We ran PBEsol on CaRu2P2 (I4/mmm) and found that its mean atomic volume is 16 A^3/atom.